Calculated properties

Task: estimate the r2SCAN meta-GGA result for rubidium osmium oxide (Rb$_{2}$OsO$_{4}$) in Amm2.
Answer: total magnetic moment per atom 0.00 μB/atom

Q: What does r2SCAN meta-GGA give for sodium lithium zinc chloride (Na$_{3}$Li$_{4}$Zn$_{3}$Cl$_{13}$) in P6$_{3}$?
A: The total magnetic moment per atom is 0.00 μB/atom.

Q: What does HSE06+D3 give for WTeSe in P-3m1?
A: The total magnetic moment per atom is 0.00 μB/atom.

Q: What does r2SCAN meta-GGA give for the Th-Co-Zn compound Th$_{12}$Co$_{6}$Zn in Im$\bar{3}$?
A: The total magnetic moment per atom is 0.00 μB/atom.

Task: estimate the r2SCAN meta-GGA result for lithium scandium zirconium oxide (LiScZr$_{2}$O$_{6}$) in Pmc2$_{1}$.
Answer: total magnetic moment per atom 0.00 μB/atom

Q: What does r2SCAN meta-GGA give for CaSbO$_{2}$I in P2$_{1}$/m?
A: The total magnetic moment per atom is 0.00 μB/atom.

Q: What does r2SCAN meta-GGA give for the Y-Pd compound YPd$_{2}$ in Imma?
A: The total magnetic moment per atom is 0.00 μB/atom.

Q: What does r2SCAN meta-GGA give for K$_{2}$Sr(CO$_{3}$)$_{2}$ in R$\bar{3}$m?
A: The total magnetic moment per atom is 0.00 μB/atom.

Q: What does r2SCAN meta-GGA give for K2PdBi2 in Cmcm?
A: The total magnetic moment per atom is 0.00 μB/atom.

Task: estimate the r2SCAN meta-GGA result for Ti6Ni16Si7 in Fm-3m.
Answer: total magnetic moment per atom 0.00 μB/atom

Task: estimate the r2SCAN meta-GGA result for the Cd-In compound CdIn$_{2}$ in I4/mmm.
Answer: total magnetic moment per atom 0.00 μB/atom

Q: What does GGA-PBEsol give for barium iridium nitride (Ba$_{3}$IrN$_{3}$) in P6$_{3}$/m?
A: The total magnetic moment per atom is 0.00 μB/atom.

Q: What does r2SCAN+rVV10 give for CsHg2Br5 in P21/m?
A: The total magnetic moment per atom is 0.00 μB/atom.

Q: What does r2SCAN+rVV10 give for calcium hydride (CaH) in P4/nmm?
A: The total magnetic moment per atom is 0.00 μB/atom.

Task: estimate the r2SCAN meta-GGA result for Y3Sc4Pb3C2 in I4/mmm.
Answer: total magnetic moment per atom 0.00 μB/atom

Q: What does r2SCAN meta-GGA give for KAgThS3 in Cmcm?
A: The total magnetic moment per atom is 0.00 μB/atom.

Q: What does r2SCAN meta-GGA give for SmHS in P-6m2 (remark: 4f moments left out)?
A: The total magnetic moment per atom is 0.00 μB/atom.

Task: estimate the r2SCAN meta-GGA result for the Fe-Ru-Os-Ga compound FeRuOsGa in F$\bar{4}$3m.
Answer: total magnetic moment per atom 0.00 μB/atom

Q: What does r2SCAN meta-GGA give for Hf6N in R-3?
A: The total magnetic moment per atom is 0.00 μB/atom.

Task: estimate the r2SCAN meta-GGA result for monoclinic Li$_{2}$SO$_{4}$.
Answer: total magnetic moment per atom 0.00 μB/atom

Task: estimate the optB86b-vdW result for BaIr2P2 in I4/mmm.
Answer: total magnetic moment per atom 0.00 μB/atom

Q: What does HSE06 hybrid DFT give for Na$_{2}$H$_{2}$F$_{3}$(HF$_{2}$) in C2/m?
A: The total magnetic moment per atom is 0.00 μB/atom.

Q: What does r2SCAN+U give for calcium mercury iron oxide (Ca$_{4}$Hg$_{3}$Fe$_{2}$O$_{10}$) in R$\bar{3}$m?
A: The total magnetic moment per atom is 0.00 μB/atom.

Q: What does GGA-PBE give for silver gold bromide (AgAuBr$_{2}$) in P2$_{1}$/c?
A: The total magnetic moment per atom is 0.00 μB/atom.